Computed values

[r2SCAN] ThMgZn₂ in Fm3̄m, No. 225: cell volume (16 atoms) = 340.3 Å³
[MACE-MPA-0 (machine-learned potential)] covellite CuS in P6₃/mmc, No. 194: cell volume = 205.6 Å³, number of formula units Z = 6, volume per atom = 17.14 Å³
[PET-OMat-S (machine-learned potential)] BaIrPdIn₂ in P4/nmm, No. 129: cell volume = 248.3 Å³, number of formula units Z = 2
[SevenNet-l3i5 (machine-learned potential)] Si₄GeC₃ in P1, No. 1: cell volume (Z = 3) = 331.4 Å³, volume per atom = 13.81 Å³
[PBEsol] SiSn in P3m1, No. 156: cell volume = 214.8 Å³, number of formula units Z = 4, volume per atom = 26.85 Å³
[r2SCAN+rVV10] SiAs2Te4 in R-3m: cell volume (hexagonal axes) = 562.8 Å³, number of atoms in the cell = 21
[TM] Hf₄TaN₄ in I4/m, No. 87: cell volume (18 atoms) = 222.7 Å³
[GFN1-xTB (tight binding)] Bi₂Se₂Te in Immm, No. 71: cell volume (10 atoms) = 297.8 Å³
[r2SCAN] Cs₃SbAsI₉ in P3m1, No. 156: cell volume = 637.3 Å³, number of atoms in the cell = 14
[PBEsol] Pb2SnSeTe2 in Cm: cell volume = 742.6 Å³, number of formula units Z = 4
[r2SCAN] Sc₂Re in Pm, No. 6: cell volume = 1521 Å³, number of atoms in the cell = 72, volume per atom = 21.13 Å³
[EAM (force field)] Pd₃Au₄ in Immm, No. 71: cell volume = 224.0 Å³, number of formula units Z = 2
[r2SCAN] hexagonal NbB₂: cell volume = 27.70 Å³, number of formula units Z = 1
[AM05] TaNi₂Al in P4/mmm, No. 123: cell volume = 50.91 Å³, number of formula units Z = 1, volume per atom = 12.73 Å³
[r2SCAN] Ga₅AlN₆ in Cmmm, No. 65: cell volume = 220.7 Å³, number of formula units Z = 2
[r2SCAN+rVV10] TiV₄B₄P₃ in P3m1, No. 156: cell volume = 126.1 Å³, number of formula units Z = 1